compound & space group & functional & birefringence & refractive index & measured \\
\hline
β′-molybdenum trioxide & P2$_{1}$/c & r²SCAN+U, of the electrons alone, at long wavelengths & 0.468 & 2.330 & MoO3 (Pnma): refractive index = 2.3 \\
ZnHgSi$_{2}$As$_{4}$ & I$\bar{4}$ & HSEsol, of the electrons alone, at long wavelengths & 0.024 & 3.433 & - \\